DFT results

crystal & space group & method & calculated band gap of the nonpolar reference structure [eV] \\
\hline
Mg2AlTaN4 & Pmn21 & r²SCAN & 1.87 \\